Calculated properties

MACE-MPA-0 (machine-learned potential) gives Zr2CP [P4/mmm] a unit-cell volume of 63.46 Å³ and a number of atoms in the cell of 4.